First-principles data

Formula, Space group, System, expt., Theory, Remark, Result
amorphous Fe51Co36Nb13, -, -, -, r²SCAN, a learned potential made the glass; some cells are partly ordered, density 8.27 g/cm^3
Bi2Ti5O13, P-1, (20-3) surface, -, r2SCAN+rVV10, -, E_vac − E_VBM 6.18 eV
RbTl2VCl6, R-3, -, -, HSE06, -, size of the largest magnetic moment inside any vanadium atomic sphere 1.75 Bohr magnetons
ZnGa2Te2Se2, C2, -, -, r2SCAN+rVV10, -, density of states effective mass for electrons 0.22 m_0; effective DOS N_c (T = 300 K) 2.6e+18 cm^-3; energy separation between the two lowest conduction bands 0.87 eV; hole effective mass m_p* 0.35 m_0; hole DOS mass m_dh 0.84 m_0; N_v at 300 K 1.9e+19 cm^-3
Sr2AlSi2, C2/m, -, -, r²SCAN, -, Sr 4d PDOS at E_F (states/eV/Sr atom) 0.41; Al 3p PDOS at E_F (states/eV/Al atom) 0.32; Si 3p PDOS at E_F (states/eV/Si atom) 0.28
Y2Pd3Al5, Cmc21, -, -, r²SCAN, -, V/N 18.1 A^3/atom
cubic ZrN (100) deposited on cubic NaF (100), -, -, -, r2SCAN+rVV10, this method failed a lab check: work of separation, ideal work of separation (W_sep) 1.37 J/m²
Li2SnSSe2, Imm2, -, -, PBEsol, -, formation energy per atom -0.82 eV atom⁻¹
Sr4BiAsO, I4mm, -, -, r²SCAN, signs depend on the cell's orientation, second-order nonlinear coefficient d33 10.5 pm/V; second-order nonlinear coefficient d31 -7.37 pm/V
Na2CoS2, Ibam, -, -, r²SCAN, -, average Na Bader charge 0.86 e; average Co Bader charge 0.80 e; average S Bader charge -1.26 e
Ba9In4N, I4/m, -, -, r²SCAN, -, Ba 5d PDOS at E_F (states/eV/Ba atom) 0.49; In 5s PDOS at E_F (states/eV/In atom) 0.018; In 5p PDOS at E_F (states/eV/In atom) 1.30; N 2p PDOS at E_F (states/eV/N atom) 0.18
Cs2ScCoBr6, P-3m1, "(10-10) surface, 13.1 Å film", -, HSE06, -, theoretical energy gap 2.12 eV
theta-CuGa2, -, -, -, r²SCAN, -, copper electric field gradient (V_zz) 0.03 ×10²¹ V/m²; gallium electric field gradient (V_zz) -5.04 ×10²¹ V/m²; η_Q(Ga) 0.00; magnitude of C_Q(Ga) 20.8 MHz; highest zero-field quadrupole resonance frequency of the Ga nuclei 10.4 MHz
CsV2O5, P21/c, -, -, r2SCAN+U, -, net magnetization 0.00 Bohr magnetons per atom
La2CoRuSi2, P-4m2, 99Ru Mössbauer spectrum, -, r²SCAN, -, Ru isomer shift relative to Ru metal -0.15 mm/s; quadrupolar coupling constant at the Ru nucleus -0.09 mm/s; ruthenium electric field gradient (V_zz) -1.12 ×10²¹ V/m²; η_Q(Ru) 0.00
orthorhombic Sr2GeSe4 (100) on a tetragonal HfO2 (001) substrate, -, -, -, r2SCAN+rVV10 with HSE06 band edges, -, VBO (Sr2GeSe4 relative to HfO2) 2.55 eV; CBO (Sr2GeSe4 relative to HfO2) -1.13 eV
1T-titanium ditelluride, P-3m1, -, -, r2SCAN+D4, -, shear modulus of elasticity 19 GPa; Young's modulus E 46 GPa
ZnMoN2(20-25) surface, P63mc, -, -, r2SCAN+rVV10, -, surface formation energy 2.62 J/m²
GdB3O6 (gadolinium metaborate), Cc, -, -, r²SCAN, -, max. atomic moment 6.86 Bohr magnetons; saturation magnetisation μ_0M_s 0.00 T; energy of the lowest non-ferromagnetic order relative to the ferromagnetic state -1.4 meV per magnetic atom
amorphous Ni50Ti28B22, -, -, -, r²SCAN, a learned potential made the glass, density 6.79 g/cm^3
CsTbCdSe3, Cmcm, -, "density 5.682 g/cm³ (orthorhombic, 153 K, X-ray density)", r2SCAN+rVV10, 4f levels left out, E_above_hull 0.0 meV per atom; density 5.70 g/cm^3
SrMg2N2, P-3m1, -1% isotropic strain within the (0001) plane, -, PBEsol, without LO-TO splitting, maximum zone-center phonon frequency (no LO-TO splitting) 490 1/cm
LaBiO3, R3c, -, -, AMSET (on r2SCAN's bands), -, photodiode electron mobility μ_n 6.2 cm²/Vs; photodiode hole mobility μ_h 1.4 cm²/Vs
Gd5Y3O12, I212121, -, -, r²SCAN, -, specific heat capacity at constant volume c_V (T = 298 K) 0.330 kJ/(kg K)